[r2SCAN+rVV10 shifted to the HSE06 gap] SrTmInBr6 (P-31c): refractive index in the long-wavelength limit = 1.89, high-frequency dielectric constant = 3.57, index of refraction at 589 nm = 1.95, optical anisotropy Δn in the long-wavelength limit = 0.020, Δn at 589 nm = 0.021, Abbe number (νd) = 19
[r2SCAN+rVV10 shifted to the HSE06 gap] NbI2Br2 (Immm): refractive index in the long-wavelength limit = 2.60, high-frequency dielectric constant = 6.76, index of refraction at 589 nm = 3.14, optical anisotropy Δn in the long-wavelength limit = 0.220, Δn at 589 nm = 0.357, E_onset (direct absorption, α = 1/μm) = 1.98 eV
[r2SCAN+rVV10 shifted to the HSE06 gap] orthorhombic barium calcium zinc antimonide (BaCaZnSb2) (Cmc2_1, #36): refractive index in the long-wavelength limit = 3.33, high-frequency dielectric constant = 11.1, index of refraction at 589 nm = 4.31, optical anisotropy Δn in the long-wavelength limit = 0.080, Δn at 589 nm = 0.400, E_onset (direct absorption, α = 1/μm) = 0.88 eV
[r2SCAN+rVV10 shifted to the HSE06 gap] monoclinic C2H8N10O4 (P2_1/c, #14): refractive index in the long-wavelength limit = 1.78, high-frequency dielectric constant = 3.18, index of refraction at 589 nm = 1.82, optical anisotropy Δn in the long-wavelength limit = 0.267, Δn at 589 nm = 0.285, Abbe number (νd) = 27
[r2SCAN shifted to the HSE06 gap] monoclinic barium strontium molybdenum oxide (Ba2SrMoO6) (C2/m, #12): refractive index in the long-wavelength limit = 2.12, high-frequency dielectric constant = 4.47, index of refraction at 589 nm = 2.19, optical anisotropy Δn in the long-wavelength limit = 0.017, Δn at 589 nm = 0.020, Abbe number (νd) = 19
[r2SCAN+rVV10 shifted to the HSE06 gap] orthorhombic rubidium gadolinium zinc sulfide (RbGdZnS3) (Cmcm, #63): refractive index in the long-wavelength limit = 2.18, high-frequency dielectric constant = 4.75, index of refraction at 589 nm = 2.27, optical anisotropy Δn in the long-wavelength limit = 0.111, Δn at 589 nm = 0.133, Abbe number (νd) = 17
[r2SCAN+U shifted to the HSE06 gap] CsUF6 (R-3): refractive index in the long-wavelength limit = 1.54, high-frequency dielectric constant = 2.37, index of refraction at 589 nm = 1.55, optical anisotropy Δn in the long-wavelength limit = 0.021, Δn at 589 nm = 0.022, Abbe number (νd) = 58
[r2SCAN shifted to the HSE06 gap] PbMoO3(SeO3) (P-1): refractive index in the long-wavelength limit = 2.20, high-frequency dielectric constant = 4.85, index of refraction at 589 nm = 2.30, optical anisotropy Δn in the long-wavelength limit = 0.129, Δn at 589 nm = 0.156, Abbe number (νd) = 16
[r2SCAN+rVV10 shifted to the HSE06 gap] Rb2SeBr4Cl2 (I4/mmm): refractive index in the long-wavelength limit = 2.25, high-frequency dielectric constant = 5.07, index of refraction at 589 nm = 2.50, optical anisotropy Δn in the long-wavelength limit = 0.212, Δn at 589 nm = 0.361, E_onset (direct absorption, α = 1/μm) = 2.85 eV
[r2SCAN+rVV10 shifted to the HSE06 gap] Pt(NH3)2(OH)Cl·H2O (P21/c): refractive index in the long-wavelength limit = 1.72, high-frequency dielectric constant = 2.94, index of refraction at 589 nm = 1.74, optical anisotropy Δn in the long-wavelength limit = 0.079, Δn at 589 nm = 0.088, Abbe number (νd) = 42
[r2SCAN shifted to the HSE06 gap with spin–orbit coupling] monoclinic strontium bismuth oxide (Sr4Bi2O) (P2_1/m, #11): refractive index in the long-wavelength limit = 3.78, high-frequency dielectric constant = 14.3, index of refraction at 589 nm = 3.45, optical anisotropy Δn in the long-wavelength limit = 0.598, Δn at 589 nm = 0.311, E_onset (direct absorption, α = 1/μm) = 0.20 eV
[r2SCAN+rVV10 shifted to the HSE06 gap] monoclinic C4H15NO12Si5 (P2_1, #4): refractive index in the long-wavelength limit = 1.53, high-frequency dielectric constant = 2.33, index of refraction at 589 nm = 1.53, optical anisotropy Δn in the long-wavelength limit = 0.006, Δn at 589 nm = 0.006, Abbe number (νd) = 86
[r2SCAN+rVV10 shifted to the HSE06 gap] tetragonal zinc gallium telluride (ZnGa2Te4) (P-42m, #111): refractive index in the long-wavelength limit = 3.00, high-frequency dielectric constant = 9.01, index of refraction at 589 nm = 3.48, optical anisotropy Δn in the long-wavelength limit = 0.042, Δn at 589 nm = 0.043, E_onset (direct absorption, α = 1/μm) = 1.59 eV
[r2SCAN+rVV10 shifted to the HSE06 gap] monoclinic sodium samarium thulium selenide (Na3SmTm2Se6) (C2/m, #12): refractive index in the long-wavelength limit = 2.37, high-frequency dielectric constant = 5.60, index of refraction at 589 nm = 2.52, optical anisotropy Δn in the long-wavelength limit = 0.134, Δn at 589 nm = 0.182, Abbe number (νd) = 11
[r2SCAN+U shifted to the HSE06 gap] orthorhombic thallium nickel oxide (Tl2NiO4) (Ima2, #46): refractive index in the long-wavelength limit = 2.42, high-frequency dielectric constant = 5.84, index of refraction at 589 nm = 2.59, optical anisotropy Δn in the long-wavelength limit = 0.138, Δn at 589 nm = 0.037, E_onset (direct absorption, α = 1/μm) = 1.09 eV
[r2SCAN+rVV10 shifted to the HSE06 gap] BaGdCuTeSe2 (Cmcm): refractive index in the long-wavelength limit = 2.63, high-frequency dielectric constant = 6.93, index of refraction at 589 nm = 2.92, optical anisotropy Δn in the long-wavelength limit = 0.118, Δn at 589 nm = 0.160, E_onset (direct absorption, α = 1/μm) = 2.26 eV
[r2SCAN shifted to the HSE06 gap with spin–orbit coupling] BaSr2UO6 (Pc): refractive index in the long-wavelength limit = 1.91, high-frequency dielectric constant = 3.64, index of refraction at 589 nm = 1.94, optical anisotropy Δn in the long-wavelength limit = 0.021, Δn at 589 nm = 0.022, Abbe number (νd) = 35
[r2SCAN shifted to the HSE06 gap] Rb2MgCdF6 (Fm-3m): refractive index in the long-wavelength limit = 1.48, high-frequency dielectric constant = 2.18, index of refraction at 589 nm = 1.49, Abbe number (νd) = 97, E_onset (direct absorption, α = 1/μm) = 7.81 eV, calculated offset of the absorption onset above the band gap = 0.43 eV
[r2SCAN shifted to the HSE06 gap] orthorhombic zinc scandium rhodium oxide (ZnScRhO4) (Imma, #74): refractive index in the long-wavelength limit = 2.20, high-frequency dielectric constant = 4.85, index of refraction at 589 nm = 2.28, optical anisotropy Δn in the long-wavelength limit = 0.070, Δn at 589 nm = 0.088, E_onset (direct absorption, α = 1/μm) = 3.47 eV
[r2SCAN shifted to the HSE06 gap] orthorhombic Sc-Nb-Pt-Sn compound ScNbPt2Sn2 (Pmn2_1, #31): refractive index in the long-wavelength limit = 4.13, high-frequency dielectric constant = 17.0, index of refraction at 589 nm = 5.38, optical anisotropy Δn in the long-wavelength limit = 0.019, Δn at 589 nm = 0.250, E_onset (direct absorption, α = 1/μm) = 1.59 eV
[r2SCAN+rVV10 shifted to the HSE06 gap] triclinic C4H22Cl3NdO10 (P-1, #2): refractive index in the long-wavelength limit = 1.60, high-frequency dielectric constant = 2.55, index of refraction at 589 nm = 1.61, optical anisotropy Δn in the long-wavelength limit = 0.019, Δn at 589 nm = 0.019, Abbe number (νd) = 63
[r2SCAN+rVV10 shifted to the HSE06 gap] Na3BiNp2Se6 (C2/m): refractive index in the long-wavelength limit = 2.55, high-frequency dielectric constant = 6.51, index of refraction at 589 nm = 2.79, optical anisotropy Δn in the long-wavelength limit = 0.266, Δn at 589 nm = 0.456, E_onset (direct absorption, α = 1/μm) = 2.54 eV
[r2SCAN+rVV10 shifted to the HSE06 gap] orthorhombic ordered K0.25Na0.75Cl (Cmmm, #65): refractive index in the long-wavelength limit = 1.58, high-frequency dielectric constant = 2.50, index of refraction at 589 nm = 1.60, optical anisotropy Δn in the long-wavelength limit = 0.002, Δn at 589 nm = 0.002, Abbe number (νd) = 49
[r2SCAN+U shifted to the HSE06 gap] ilmenite-type MnGeO3: refractive index in the long-wavelength limit = 1.93, high-frequency dielectric constant = 3.73, index of refraction at 589 nm = 1.97, optical anisotropy Δn in the long-wavelength limit = 0.020, Δn at 589 nm = 0.020, Abbe number (νd) = 40; vs observed: MnGeO3 (orthopyroxene (enstatite type), Pbca): refractive index = 1.834 (single crystal, at 589 nm, greatest principal value)
[r2SCAN+rVV10 shifted to the HSE06 gap] orthorhombic cesium lutetium iron sulfide (CsLuFeS3) (Cmcm, #63): refractive index in the long-wavelength limit = 2.30, high-frequency dielectric constant = 5.27, index of refraction at 589 nm = 2.90, optical anisotropy Δn in the long-wavelength limit = 0.372, Δn at 589 nm = 1.510, E_onset (direct absorption, α = 1/μm) = 2.03 eV
[r2SCAN+rVV10 shifted to the HSE06 gap] tetragonal sodium zinc indium telluride (NaZn2InTe4) (I-42m, #121): refractive index in the long-wavelength limit = 2.64, high-frequency dielectric constant = 6.96, index of refraction at 589 nm = 3.05, optical anisotropy Δn in the long-wavelength limit = 0.030, Δn at 589 nm = 0.068, E_onset (direct absorption, α = 1/μm) = 1.97 eV
[r2SCAN shifted to the HSE06 gap with spin–orbit coupling] tetragonal YPaN2Te (I4mm, #107): refractive index in the long-wavelength limit = 3.04, high-frequency dielectric constant = 9.21, index of refraction at 589 nm = 3.66, optical anisotropy Δn in the long-wavelength limit = 0.265, Δn at 589 nm = 0.479, E_onset (direct absorption, α = 1/μm) = 1.94 eV
[r2SCAN+rVV10 shifted to the HSE06 gap] tetragonal ordered Mg0.25Hg0.5Cd0.25Te (I-42m, #121): refractive index in the long-wavelength limit = 2.89, high-frequency dielectric constant = 8.38, index of refraction at 589 nm = 3.32, optical anisotropy Δn in the long-wavelength limit = 0.022, Δn at 589 nm = 0.037, E_onset (direct absorption, α = 1/μm) = 1.15 eV
[r2SCAN shifted to the HSE06 gap] LiBa3IrO6 (C2/c): refractive index in the long-wavelength limit = 2.24, high-frequency dielectric constant = 5.04, index of refraction at 589 nm = 2.22, optical anisotropy Δn in the long-wavelength limit = 0.092, Δn at 589 nm = 0.677, E_onset (direct absorption, α = 1/μm) = 1.69 eV
[r2SCAN shifted to the HSE06 gap] orthorhombic BeB2C2 (Pmmn, #59): refractive index in the long-wavelength limit = 2.72, high-frequency dielectric constant = 7.42, index of refraction at 589 nm = 3.23, optical anisotropy Δn in the long-wavelength limit = 0.448, Δn at 589 nm = 1.008, E_onset (direct absorption, α = 1/μm) = 2.00 eV
[r2SCAN+rVV10 shifted to the HSE06 gap] C6H5FN2O (P21/c): refractive index in the long-wavelength limit = 1.82, high-frequency dielectric constant = 3.30, index of refraction at 589 nm = 1.90, optical anisotropy Δn in the long-wavelength limit = 0.647, Δn at 589 nm = 0.782, Abbe number (νd) = 13
[r2SCAN shifted to the HSE06 gap] monoclinic strontium silver scandium selenide (SrAgScSe3) (P2_1/m, #11): refractive index in the long-wavelength limit = 2.66, high-frequency dielectric constant = 7.06, index of refraction at 589 nm = 2.97, optical anisotropy Δn in the long-wavelength limit = 0.066, Δn at 589 nm = 0.162, E_onset (direct absorption, α = 1/μm) = 2.13 eV